DFT results

At the DFT-PBEsol level, ScPdNiGa (F-43m) shows a unit cell volume (16 atoms) of 231.8 Å³.
At the DFT (r2SCAN) level, ScTi2VO6 (R3) shows a unit cell volume (hexagonal axes) of 321.3 Å³, a number of formula units Z of 3 and a volume per atom of 10.71 Å³.
At the DFT (r2SCAN) level, RaMn2O4 (Cmmm) shows a unit-cell volume of 192.5 Å³ and a number of formula units Z of 2.
According to DFT-PBE, Er3Tb5Co2Pb2 (F-43m) has a volume of the unit cell of 2514 Å³, a number of formula units Z of 8 and a volume per atom of 26.19 Å³.
According to r²SCAN+rVV10, La2CoInBi (P4/mmm) has a unit cell volume (Z = 1) of 135.4 Å³ and a volume per atom of 27.08 Å³.
At the optB88-vdW level, CaCu2O3 (Pmmn) shows a cell volume V of 148.1 Å³ and a number of formula units Z of 2.
According to DFT (LDA), MgIrSn2 (Cmcm) has a volume of the conventional unit cell of 318.7 Å³ and a number of atoms in the cell of 16.
At the DFT (r2SCAN) level, ScPtAl (P-6m2) shows a volume of the conventional unit cell (Z = 1) of 53.01 Å³.
At the DFT-PBE level, TiNbC (P3m1) shows a volume of the unit cell of 40.71 Å³ and a number of atoms in the cell of 3.
According to DFT-PBEsol, Ta2Nb2TiN5 (P-6m2) has a cell volume of 104.2 Å³, a number of atoms in the cell of 10 and a volume per atom of 10.42 Å³.
At the DFT (r2SCAN) level, Sn7Si (P3m1) shows a volume of the unit cell of 265.9 Å³ and a number of formula units Z of 1.
According to GFN1-xTB (tight binding), SnSiGe2 (Pmm2) has a unit cell volume of 307.7 Å³ and a number of formula units Z of 3.
According to DFT (r2SCAN), WIrB4 (Pmma) has a unit cell volume of 111.6 Å³, a number of formula units Z of 2 and a volume per atom of 9.300 Å³.
At the AM05 level, Cu6SnSi (Pmm2) shows a unit cell volume of 101.2 Å³, a number of formula units Z of 1 and a volume per atom of 12.64 Å³.
According to DFT-PBEsol, TiTa2Ge6 (C222) has a cell volume (Z = 2) of 282.0 Å³.
According to r²SCAN+rVV10, ZnInPTe (R3m) has a unit cell volume (hexagonal axes) of 320.9 Å³ and a number of formula units Z of 3.
According to hybrid DFT (HSE06), Ga4O5 (C2/c) has a volume of the conventional unit cell of 520.2 Å³ and a number of formula units Z of 4.
At the DFT (r2SCAN) level, Rb2TaSbO6 (Fm-3m) shows a volume of the unit cell of 520.4 Å³ and a number of formula units Z of 4.
At the r²SCAN50+SOC level, AlSb3Nb4O16 (P1) (remark: doubtful: the cell isn't fully relaxed) shows a unit cell volume (24 atoms) of 336.1 Å³ and a volume per atom of 14.00 Å³.
At the r²SCAN+rVV10 level, Y7S8 (Fm-3m) shows a unit cell volume (Z = 4) of 1328 Å³ and a volume per atom of 22.14 Å³.
According to DFT-PBEsol, WO3 (Im-3) has a unit cell volume (Z = 8) of 436.9 Å³ and a volume per atom of 13.65 Å³.
According to DFT-PBE, Cd3SSe2 (I4/mmm) has a unit-cell volume (Z = 2) of 276.9 Å³.
According to PET-OMat-S (machine-learned potential), WCr3Al2C2 (P3m1) has a unit cell volume of 94.37 Å³ and a number of formula units Z of 1.
At the DFT-PBEsol level, Al4Sb3N (P-43m) shows a unit cell volume (Z = 1) of 183.4 Å³.